Simulation summary

1. ordered BaAlGe0.5Si0.5 [No. 44]: r²SCAN+rVV10 unit cell volume 334.1 Å³, number of atoms in the cell 12, volume per atom 27.84 Å³
2. rammelsbergite (nickel diarsenide): r2SCAN meta-GGA unit cell volume (Z = 2) 97.46 Å³, volume per atom 16.24 Å³
3. HfZrRu2Sb2 [P-4m2]: PET-OMAD-S (machine-learned potential) unit cell volume (6 atoms) 122.2 Å³
4. As2BiLa3 [No. 164]: DFT (PBEsol) unit cell volume (Z = 1) 183.4 Å³, volume per atom 30.56 Å³